With r2SCAN, we obtain for Zr5CuZn4 (space group P4/mmm, No. 123) a bulk modulus B0 of 116 GPa.
With r2SCAN with HSE06 band edges, we obtain for the point defect Va_{Sn} in Sn3O4 (space group P42/mbc, No. 135) (Wyckoff site 8h, x = 0.15, y = 0.17, z = 0, growth conditions giving the lowest defect formation energy) (remark: further charges may be stable) a formation energy ΔEf with the Fermi level at the center of the bandgap of 2.30 eV.
With r2SCAN, we obtain for MnAg3Au4 (space group I4/mmm, No. 139) a real part of the relative permittivity at 633 nm of -13 and an imaginary part of the dielectric function at 633 nm of 7.7.
Calculations on Zr2WSi6 (space group C222, No. 21) with PBEsol+SOC (remark: doubtful: it includes the strain energy of another functional's geometry) yield a formation energy per atom of -0.56 eV/atom.
Calculations on the point defect Fe_{Mg} in MgHgZn2S4 (space group I-42m, No. 121) (under the most favorable growth conditions for the defect) with r2SCAN with HSE06 band edges yield a formation energy ΔEf with the Fermi level at the center of the bandgap of 0.16 eV.
With r2SCAN+rVV10, we obtain for Cu5AgP2 (space group P4/mmm, No. 123) a magnetic moment of 0.00 μ_B/atom.
Calculations on PtSn on diamond(110) with r2SCAN with HSE06 band edges (remark: this method failed its lab check) yield an electron Schottky barrier of 4.05 eV and a hole Schottky barrier of 1.25 eV.
With r2SCAN, we obtain for MnGa2Se2S2 (space group P1, No. 1) a ratio of bulk modulus to shear modulus of 1.83, a longitudinal acoustic velocity of 4.14 km/s, a transverse sound velocity of 2.32 km/s, a mean sound velocity vm of 2.59 km/s, a Debye temperature θD of 269 K and a glass limit of κ_lat of 0.60 W/m·K.
Calculations on Ra2CaWO6 (space group Fm-3m, No. 225) with r2SCAN yield a splitting of the top two valence bands of 0.00 eV.
Calculations on CdGeI4 (space group C2/m) with HSE06 yield a calculated bandgap energy of 2.68 eV.
With r2SCAN, we obtain for MoMnGaC (space group P-3m1, No. 164) a mean density of states in a window of roughly ±0.2 eV centred on EF of 0.363 states/eV per atom, a spin polarisation of the electronic states near the Fermi level of -28.05 %, a Hill shear modulus of 99.09 GPa, an E_VRH of 249.1 GPa, a C11 of 280.5 GPa and a C12 of 69.90 GPa.
Calculations on Y4O(NO3)(OH)9 (space group P21, No. 4) with r2SCAN yield a max. EO coefficient rij of 0.74 pm/V, a largest product of the cubed refractive index and the Pockels coefficient of 3.81 pm/V and a maximum electro-optic figure of merit n³r/ε (ε along the field) of 0.48 pm/V.
Calculations on the (0001) surface of CuCr2S3Br (space group R-3m) with r2SCAN+rVV10 yield a surface formation energy of 0.84 J m-2.
Calculations on ordered Mg0.5Cd0.5Se (space group P-4m2, No. 115) (biaxially strained by -1.5% in the (100) plane) with r2SCAN yield an average volume per atom of 27.1 A^3/atom.
Calculations on CsLiOs2O8 (space group C2/m, No. 12) with HSE06 yield a size of the largest magnetic moment inside any osmium atomic sphere of 0.30 μB and a size of the largest magnetic moment inside any oxygen atomic sphere of 0.10 μB.
With r2SCAN, we obtain for the (0 0 1) facet of AgMnS2 (space group C2/m, No. 12) (Ag termination above S) a WF of 3.87 eV.